First-principles data

Fe73Hf15Si12 metallic glass by DFT (r2SCAN) (remark: a learned potential made the glass; some cells are partly ordered) => S_vib(300 K) 3.64 k_B per atom, phonon zero-point energy 36.8 meV per atom
a-B0.34Y0.3Si0.19Al0.17O1.478N0.078 by r²SCAN+rVV10 (remark: a learned potential made the glass) => S_vib(300 K) 1.83 k_B per atom, phonon zero-point energy 98.1 meV per atom
a-Ge24Sb8Te68 by r²SCAN+rVV10 (remark: a learned potential made the glass) => S_vib(300 K) 5.80 k_B per atom, phonon zero-point energy 19.4 meV per atom
a-(Al2O3)0.593(Li2O)0.177(TiO2)0.23 by r²SCAN+rVV10 (remark: a learned potential made the glass) => S_vib(300 K) 1.70 k_B per atom, phonon zero-point energy 86.4 meV per atom
a-As14Te74Se12 by r²SCAN+rVV10 (remark: a learned potential made the glass) => S_vib(300 K) 5.99 k_B per atom, phonon zero-point energy 18.3 meV per atom
amorphous Si50Ca27Al23 oxide by r²SCAN+rVV10 (remark: a learned potential made the glass) => S_vib(300 K) 1.91 k_B per atom, phonon zero-point energy 91.4 meV per atom
a-Ge30Si28Se42 by r²SCAN+rVV10 (remark: a learned potential made the glass) => S_vib(300 K) 4.02 k_B per atom, phonon zero-point energy 37.5 meV per atom
amorphous Si69Zr18Al13 oxynitride with 58% N by r²SCAN+rVV10 (remark: a learned potential made the glass) => S_vib(300 K) 1.53 k_B per atom, phonon zero-point energy 100 meV per atom
Co72Ta5B23 metallic glass by DFT (r2SCAN) (remark: a learned potential made the glass) => S_vib(300 K) 2.98 k_B per atom, phonon zero-point energy 50.3 meV per atom
amorphous Zn66W18Mg9Ga7 oxide by r²SCAN+rVV10 (remark: a learned potential made the glass) => S_vib(300 K) 2.71 k_B per atom, phonon zero-point energy 64.7 meV per atom
a-Al0.74Si0.18Ba0.08O0.874N0.45 by r²SCAN+rVV10 (remark: a learned potential made the glass) => S_vib(300 K) 1.68 k_B per atom, phonon zero-point energy 92.2 meV per atom
a-(HfO2)0.67(SiO2)0.27(TiO2)0.06 by r²SCAN+rVV10 (remark: a learned potential made the glass) => S_vib(300 K) 2.24 k_B per atom, phonon zero-point energy 77.8 meV per atom
a-(TiO2)0.742(Al2O3)0.182(Ta2O5)0.075 by r²SCAN+rVV10 (remark: a learned potential made the glass) => S_vib(300 K) 1.96 k_B per atom, phonon zero-point energy 79.2 meV per atom
a-Sn12Ge30Sb19Te39 by r²SCAN+rVV10 (remark: a learned potential made the glass) => S_vib(300 K) 5.59 k_B per atom, phonon zero-point energy 20.2 meV per atom
a-Ge17Si15As8Se60 by r²SCAN+rVV10 (remark: a learned potential made the glass) => S_vib(300 K) 4.49 k_B per atom, phonon zero-point energy 33.3 meV per atom
a-Zn28.57Sn14.29O57.14 (at.%) by r²SCAN+rVV10 (remark: a learned potential made the glass) => S_vib(300 K) 2.66 k_B per atom, phonon zero-point energy 61.8 meV per atom
amorphous Si50P26B24 oxide by r²SCAN+rVV10 (remark: a learned potential made the glass; the cells have voids) => S_vib(300 K) 1.68 k_B per atom, phonon zero-point energy 111 meV per atom
a-(ZnO)0.544(In2O3)0.183(ZrO2)0.272 by r²SCAN+rVV10 (remark: a learned potential made the glass) => S_vib(300 K) 2.66 k_B per atom, phonon zero-point energy 60.5 meV per atom
a-Ge28Si36Se36 by r²SCAN+rVV10 (remark: a learned potential made the glass) => S_vib(300 K) 3.80 k_B per atom, phonon zero-point energy 40.2 meV per atom
a-(Al2O3)0.695(SiO2)0.305 by r²SCAN+rVV10 (remark: a learned potential made the glass) => S_vib(300 K) 1.56 k_B per atom, phonon zero-point energy 94.1 meV per atom
a-Ge9Te71S20 by r²SCAN+rVV10 (remark: a learned potential made the glass; the alloy has partly unmixed) => S_vib(300 K) 5.54 k_B per atom, phonon zero-point energy 23.2 meV per atom
a-Si0.67Al0.33O0.485N0.9 by r²SCAN+rVV10 (remark: a learned potential made the glass) => S_vib(300 K) 1.36 k_B per atom, phonon zero-point energy 105 meV per atom
amorphous Co85B10Ga5 by DFT (r2SCAN) (remark: a learned potential made the glass; some cells are partly ordered) => S_vib(300 K) 3.36 k_B per atom, phonon zero-point energy 41.7 meV per atom
a-As24Sb24Te29Se23 by r²SCAN+rVV10 (remark: a learned potential made the glass) => S_vib(300 K) 5.54 k_B per atom, phonon zero-point energy 21.1 meV per atom
a-(SiO2)0.722(GeO2)0.167(B2O3)0.061(La2O3)0.05 by r²SCAN+rVV10 (remark: a learned potential made the glass) => S_vib(300 K) 1.92 k_B per atom, phonon zero-point energy 98.8 meV per atom
a-In12Ge38Te50 by r²SCAN+rVV10 (remark: a learned potential made the glass) => S_vib(300 K) 5.56 k_B per atom, phonon zero-point energy 20.3 meV per atom
a-Ge29As22Sb19Te30 by r²SCAN+rVV10 (remark: a learned potential made the glass) => S_vib(300 K) 5.23 k_B per atom, phonon zero-point energy 23.0 meV per atom
a-Si49C51 (at.%, 2.469 g/cc) by r²SCAN+rVV10 (remark: a learned potential made the glass; the glass is under strong stress) => S_vib(300 K) 1.37 k_B per atom, phonon zero-point energy 95.8 meV per atom
a-As32Sb31Te37 by r²SCAN+rVV10 (remark: a learned potential made the glass) => S_vib(300 K) 5.60 k_B per atom, phonon zero-point energy 20.4 meV per atom
a-In17Ge23Se60 by r²SCAN+rVV10 (remark: a learned potential made the glass) => S_vib(300 K) 4.93 k_B per atom, phonon zero-point energy 25.7 meV per atom
a-(In2O3)0.439(SiO2)0.288(MgO)0.273 by r²SCAN+rVV10 (remark: a learned potential made the glass) => S_vib(300 K) 2.37 k_B per atom, phonon zero-point energy 72.2 meV per atom
a-C54H46 (at.%, 1.783 g/cc) by r²SCAN+rVV10 (remark: a learned potential made the glass) => S_vib(300 K) 0.640 k_B per atom, phonon zero-point energy 235 meV per atom